First-principles data

Within r2SCAN, the (211) cubic double perovskite Pb$_{2}$ScTaO$_{6}$ surface is found to have an E$_{surf}$ of 1.02 J/m2.

Within PBEsol, the (10$\bar{1}$1) PdAu$_{2}$Zn$_{2}$ surface in R$\bar{3}$m, rhombohedral (d$_{slab}$ = 10.8 Å) is found to have an E$_{surf}$ of 1.40 J/m2.

The (210) surface of Mo9NiSi6 in I-42m (no spin) was studied in r2SCAN, where its E$_{surf}$ equals 2.52 J/m2.

Within r2SCAN, the (100) Na$_{3}$CrO$_{4}$ surface in I$\bar{4}$2m, tetragonal (d$_{slab}$ = 12.5 Å) is found to have an E$_{surf}$ of 0.70 J/m2.

the (001) Ti$_{2}$NTe$_{2}$ surface in I4/mmm, tetragonal was studied in r²SCAN+D4, where its E$_{surf}$ equals 0.15 J/m2.

The (10-10) surface of BaIr2O6 in P-31m (ending in half a plane of Ir over half a plane of O, half a plane of O, half a plane of Ir and BaO2) was studied in r2SCAN, where its E$_{surf}$ equals 1.07 J/m2.

Within r2SCAN, the (110) anti-rutile Ti$_{2}$N surface (d$_{slab}$ = 10.4 Å) is found to have an E$_{surf}$ of 2.63 J/m2.

Within r2SCAN, the (103) surface of Zr3TiZn4 in P4/mmm is found to have an E$_{surf}$ of 1.94 J/m2.

Within PBEsol, the (10-10) surface of CrIr2Pd in R-3m (7.7 Å film) is found to have an E$_{surf}$ of 2.87 J/m2.

Within r2SCAN, the (1$\bar{1}$1) Cu$_{2}$ZnSnTe$_{2}$Se$_{2}$ surface in P1, triclinic (remark: may be polar) is found to have an E$_{surf}$ of 0.40 J/m2.

the (12$\bar{1}$) HfTaZnGa$_{4}$Ge surface in P2, monoclinic was studied in r2SCAN, where its E$_{surf}$ equals 1.34 J/m2.

Within r2SCAN, the (001) Mn$_{9}$Cu$_{2}$Al$_{5}$ surface in P4mm, tetragonal is found to have an E$_{surf}$ of 1.76 J/m2.